Computed values

Q: What does SOGGA give for BaAgGa [P4/nmm, no. 129]?
A: The unit cell volume (Z = 2) is 161.3 Å³ and the volume per atom is 26.89 Å³.

Task: estimate the r2SCANh result for Sm4Si2O7Se3 [I41/amd].
Answer: unit cell volume 2043 Å³, number of atoms in the cell 128 and volume per atom 15.96 Å³

Q: What does PET-OMAD-S (machine-learned potential) give for ordered Zn0.4Cd0.6S0.6Te0.4 [C2, no. 5]?
A: The unit cell volume (20 atoms) is 510.5 Å³.

Task: estimate the DFT-PBEsol result for BaCdSbP [P4/nmm].
Answer: unit cell volume (Z = 2) 218.2 Å³